DFT results

We ran PBEsol+DMFT on NiAs-type NbS and found that its γ is 3.604 mJ/(mol K²).
When AgRb2Br3 [#62] is calculated with r2SCAN+rVV10, the heat capacity at constant volume (50 K) is 97.8 J/(mol K), the heat capacity at constant volume (100 K) is 132.0 J/(mol K), the heat capacity at constant volume (200 K) is 144.6 J/(mol K), the heat capacity at constant volume (298 K) is 147.6 J/(mol K), the heat capacity at constant volume (600 K) is 149.4 J/(mol K) and the heat capacity at constant volume (1000 K) is 149.4 J/(mol K).
When V2P2O7 [C2/c] (element: V) is calculated with harmonic phonons in HSE06 (as a correction to r2SCAN's, with PBEsol+U's Born charges), the ω_upper/ω_lower of the lowest phonon gap (HSE06, 1 if none) is 1.04, the harmonic ZPVE at the HSE06 level is 93.1 meV atom⁻¹, the vibrational contribution to the entropy at T = 298 K at the HSE06 level is 170 J/(mol K), the HSE06 harmonic constant-volume heat capacity CV at 298 K is 178 J/(mol K), the centroid of the V partial vibrational density of states (VDOS) in HSE06 is 231 cm⁻¹ and the HSE06 mean force constant of V is 187 N/m.
When IrRhCo4 [#71] is calculated with DFT (r2SCAN), the distance to the convex hull is 40 meV atom⁻¹, the cohesion energy is 5.22 eV per atom, the DOS at EF is 0.52 per eV per atom, the bare Sommerfeld coefficient is 7.32 mJ/(mol K²), the D_calc is 12.09 g/cm^3 and the formation energy per atom including spin-orbit coupling is 0.027 eV per atom.
We ran r2SCAN+rVV10 on amorphous Si82Al18 oxide (remark: a learned potential made the glass) and found that its S_vib at T = 300 K is 1.71 k_B per atom and its energy of zero-point motion is 103 meV atom⁻¹.
When NiGe4 [#152] ((0001) biaxial strain, ε = -1%) is calculated with PBEsol+DMFT, the γ is 3.900 mJ/(mol K²).
We ran DFT (r2SCAN) on SrCa3Zn2 [P4mm] and found that its distance to the convex hull is 19 meV atom⁻¹, its cohesion energy is 1.98 eV per atom, its DOS at EF is 0.77 per eV per atom, its bare Sommerfeld coefficient is 10.80 mJ/(mol K²) and its D_calc is 2.94 g/cm^3.
We ran PBEsol+DMFT on NiCo5MoTa [#123] and found that its γ is 32.536 mJ/(mol K²).
When Zn11AgY [#12] is calculated with DFT (r2SCAN), the distance to the convex hull is 28 meV atom⁻¹, the cohesion energy is 1.98 eV per atom, the DOS at EF is 0.24 per eV per atom, the bare Sommerfeld coefficient is 7.5 mJ/(mol K²) and the D_calc is 7.56 g/cm^3.
When Sn3Al2La3 [#63] is calculated with DFT (r2SCAN), the distance to the convex hull is 43 meV atom⁻¹, the cohesion energy is 4.30 eV per atom, the DOS at EF is 0.47 per eV per atom, the bare Sommerfeld coefficient is 8.96 mJ/(mol K²), the D_calc is 6.21 g/cm^3 and the formation energy per atom including spin-orbit coupling is -0.704 eV per atom.
When Al2NaKSi2 [#99] is calculated with DFT (r2SCAN), the distance to the convex hull is 13 meV atom⁻¹, the cohesion energy is 3.21 eV per atom, the DOS at EF is 0.16 per eV per atom, the bare Sommerfeld coefficient is 2.22 mJ/(mol K²) and the D_calc is 2.04 g/cm^3.
We ran DFT (r2SCAN) on Li5Mg7 [C2/m] and found that its distance to the convex hull is 7 meV atom⁻¹, its cohesion energy is 1.70 eV per atom, its DOS at EF is 0.33 per eV per atom, its bare Sommerfeld coefficient is 9.4 mJ/(mol K²) and its D_calc is 1.36 g/cm^3.
We ran r2SCAN+DMFT at 600 K with a fixed double counting on Zr2Mn3Ni [P63/mmc] (double counting: fixed, bands: r2scan, kelvin: 600) and found that its relative DMFT spectral weight of the magnetic ions at the poorer gap edge (taken as 0 for no gap or a gap set by a wide band) is 0.00 % and its electronic heat capacity coefficient by DMFT is 60.6 mJ/(mol K²).
When LaIn [Cmcm] is calculated with DFT (r2SCAN), the distance to the convex hull is 23 meV atom⁻¹, the cohesion energy is 3.80 eV per atom, the DOS at EF is 0.86 per eV per atom, the bare Sommerfeld coefficient is 4.08 mJ/(mol K²) and the D_calc is 6.32 g/cm^3.
We ran DFT (r2SCAN) on Pd20Er3P6 [#225] and found that its distance to the convex hull is 0.0 meV atom⁻¹, its DOS at EF is 0.42 per eV per atom, its bare Sommerfeld coefficient is 28.4 mJ/(mol K²) and its D_calc is 10.43 g/cm^3.
We ran PBEsol+DMFT on CoPSe [#31] and found that its γ is 0.357 mJ/(mol K²).
When ZnNi3Si5 [#15] is calculated with DFT (r2SCAN), the distance to the convex hull is 0.0 meV atom⁻¹, the cohesion energy is 4.67 eV per atom, the DOS at EF is 0.22 per eV per atom, the bare Sommerfeld coefficient is 4.68 mJ/(mol K²) and the D_calc is 5.38 g/cm^3.
When Ni3CoNb2 [#65] is calculated with PBEsol+DMFT, the γ is 21.012 mJ/(mol K²).
When Rh2Tl5Cl12 [#12] is calculated with r2SCAN+rVV10, the distance to the convex hull is 84 meV atom⁻¹, the cohesion energy is 3.08 eV per atom, the DOS at EF is 0.11 per eV per atom, the bare Sommerfeld coefficient is 4.8 mJ/(mol K²), the D_calc is 5.70 g/cm^3 and the formation energy per atom including spin-orbit coupling is -0.978 eV per atom.
We ran r2SCAN+rVV10 on a-HfTaOx (Hf:Ta = 55:45) (remark: a learned potential made the glass) and found that its S_vib at T = 300 K is 2.44 k_B per atom and its energy of zero-point motion is 69.9 meV atom⁻¹.
When bunsenite (NiO) (element: O) is calculated with harmonic phonons (r2SCAN+U, with PBEsol+U's Born charges), the ω_upper/ω_lower of the lowest-lying phonon gap (r2SCAN+U, 1 if none) is 1.03, the zero-point vibrational energy (ZPVE) calculated with r2SCAN+U is 60.5 meV atom⁻¹, the vibrational entropy at 298 K (r2SCAN+U) is 37.0 J/(mol K), the r2SCAN+U harmonic constant-volume heat capacity at 298 K is 40.2 J/(mol K), the O-projected mean phonon frequency from r2SCAN+U is 418 cm⁻¹ and the average force constant of oxygen (r²SCAN+U) is 173 N/m. Experiment gives it a standard entropy of 38.07 J/(mol K) (298 K) and a heat capacity of 10.6 cal/(mol K) (298 K).
When CoZrAs [#129] is calculated with PBEsol+DMFT, the γ is 7.323 mJ/(mol K²).
When NiMo9Si6 [#121] is calculated with DFT (r2SCAN), the distance to the convex hull is 41 meV atom⁻¹, the cohesion energy is 5.59 eV per atom, the DOS at EF is 0.52 per eV per atom, the bare Sommerfeld coefficient is 19.5 mJ/(mol K²) and the D_calc is 8.13 g/cm^3.
When CuAl:Ag (2 Ag_Cu per 10 Cu sites) is calculated with DFT (r2SCAN), the volumetric change from elements to compound is 1.50 %, the heat of formation is -0.187 eV/atom and the E(compound) − E(competing phases) is 0.0090 eV/atom.
When Al4Mo2Y [#139] is calculated with PBEsol+DMFT, the γ is 9.569 mJ/(mol K²).
When a-HfTiTaZrOx (Hf:Ti:Ta:Zr = 53:19:18:10) is calculated with r2SCAN+rVV10 (remark: a learned potential made the glass), the S_vib at T = 300 K is 2.36 k_B per atom and the energy of zero-point motion is 70.2 meV atom⁻¹.
When Ta2CuSi [Amm2] is calculated with DFT (r2SCAN), the distance to the convex hull is 91 meV atom⁻¹, the cohesion energy is 6.49 eV per atom, the DOS at EF is 0.39 per eV per atom, the bare Sommerfeld coefficient is 3.68 mJ/(mol K²), the D_calc is 12.57 g/cm^3 and the formation energy per atom including spin-orbit coupling is -0.372 eV per atom.
When ScNiC [P42/mmc] is calculated with DFT (r2SCAN), the distance to the convex hull is 37 meV atom⁻¹, the cohesion energy is 5.90 eV per atom, the DOS at EF is 0.40 per eV per atom, the bare Sommerfeld coefficient is 2.85 mJ/(mol K²) and the D_calc is 4.93 g/cm^3.
We ran DFT (r2SCAN) on Rh2Ni2GeSi [#99] and found that its distance to the convex hull is 34 meV atom⁻¹, its cohesion energy is 5.33 eV per atom, its DOS at EF is 0.71 per eV per atom, its bare Sommerfeld coefficient is 10.08 mJ/(mol K²) and its D_calc is 9.38 g/cm^3.
We ran DFT (r2SCAN) on Ni3Te2 [#11] and found that its S_vib at 50 K is 21.0 J/(mol K), its S_vib at 100 K is 66.5 J/(mol K), its S_vib at 200 K is 137.5 J/(mol K), its S_vib at 298 K is 184.0 J/(mol K), its S_vib at 600 K is 269.0 J/(mol K) and its S_vib at 1000 K is 332.0 J/(mol K).
We ran r2SCAN, harmonic, at constant volume on TiCuNaS3 [#62] and found that its r²SCAN-calculated harmonic lattice heat capacity Cv at 298 K is 136.8 J/(mol K).
We ran DFT (r2SCAN) on SnNi2Y2 [#127] and found that its distance to the convex hull is 37 meV atom⁻¹, its cohesion energy is 4.73 eV per atom, its DOS at EF is 0.52 per eV per atom, its bare Sommerfeld coefficient is 6.15 mJ/(mol K²), its D_calc is 6.95 g/cm^3 and its formation energy per atom including spin-orbit coupling is -0.568 eV per atom.